Simulation summary

According to PET-MAD-S 1.6 (machine-learned potential), trigonal CaCu5As4 (P-3m1) has a lowest optical phonon at the zone centre (negative if imaginary) of -45.53 cm⁻¹.
At the MACE-MPA-0 (machine-learned potential) level, rhombohedral BaSb2As2O11 (R-3m) shows a lowest optical phonon at the zone centre (negative if imaginary) of -168.2 cm⁻¹.
According to DFT-r2SCAN, orthorhombic MoPd2 (Immm) has a lowest optical phonon at the zone centre (negative if imaginary) of 137.7 cm⁻¹.
At the DFT-PBEsol level, tetragonal CoPtCu (I4mm) shows a lowest optical phonon at the zone centre (negative if imaginary) of 141.7 cm⁻¹.
According to DFT-PBEsol, tetragonal NbAu4 (I4/m) (-2.4% uniaxial deformation along [001]) has a lowest optical phonon at the zone centre (negative if imaginary) of 80.50 cm⁻¹.
At the PET-OMat-S (machine-learned potential) level, tetragonal Ti2Au2AlTl (P-4m2) shows a lowest optical phonon at the zone centre (negative if imaginary) of 74.52 cm⁻¹.
According to DFT-PBEsol, cubic barium aluminum tantalate (Ba2AlTaO6) (Fm-3m) has a lowest optical phonon at the zone centre (negative if imaginary) of 135.2 cm⁻¹, a mean electronic relative permittivity of 4.715, a mean lattice thermal conductivity at 300 K of 9.028 W/(m K), a mean lattice thermal conductivity at 300 K with a single isotope of each element of 9.064 W/(m K), a long-wavelength refractive index (mean over directions) of 2.171 and a birefringence (extraordinary less ordinary index) of 0.000.
At the HSE06+D3(BJ) level, trigonal HfSSe (P3m1) shows a lowest optical phonon at the zone centre (negative if imaginary) of 24.01 cm⁻¹.
At the DFT-PBEsol level, rhombohedral RbGeP (R3m) shows a lowest optical phonon at the zone centre (negative if imaginary) of 73.16 cm⁻¹, a mean lattice thermal conductivity at 300 K of 3.923 W/(m K), a lattice thermal conductivity across the c axis at 300 K of 4.665 W/(m K), a lattice thermal conductivity along the c axis at 300 K of 2.439 W/(m K) and a mean lattice thermal conductivity at 300 K with a single isotope of each element of 4.073 W/(m K).
At the DFT-HSE06 level, orthorhombic TaW2Cr (Imm2) shows a lowest optical phonon at the zone centre (negative if imaginary) of 152.4 cm⁻¹.
At the PET-OMat-S (machine-learned potential) level, tetragonal YAg2Zn2 (I4/mmm) ((110)-plane biaxial strain: -1.2%) shows a lowest optical phonon at the zone centre (negative if imaginary) of 89.64 cm⁻¹.
At the DFT-PBEsol level, CdZn7S5Se3 (P3m1) shows a lowest optical phonon at the zone centre (negative if imaginary) of 25.12 cm⁻¹.
According to DFT-PBEsol, trigonal Mg2CdZn3S6 (P3m1) has a lowest optical phonon at the zone centre (negative if imaginary) of 29.41 cm⁻¹, a mean electronic relative permittivity of 5.380, a long-wavelength refractive index (mean over directions) of 2.320 and a birefringence (extraordinary less ordinary index) of -0.001.
At the PET-OMat-S (machine-learned potential) level, monoclinic W2AlGaS8 (Cm) (+4.5% [010]/[100] shear strain) shows a lowest optical phonon at the zone centre (negative if imaginary) of 78.53 cm⁻¹.
At the DFT-PBEsol level, orthorhombic Ru2RhAl3 (Cmmm) shows a lowest optical phonon at the zone centre (negative if imaginary) of 125.7 cm⁻¹.
At the DFT-PBEsol level, tetragonal FeMn4 (I4/m) (remark: not the ground state; doubtful) shows a lowest optical phonon at the zone centre (negative if imaginary) of 187.4 cm⁻¹.